- B4 magnesium oxide: MACE-MPA-0+D3(BJ) (machine-learned potential) unit cell volume (Z = 2) 47.19 Å³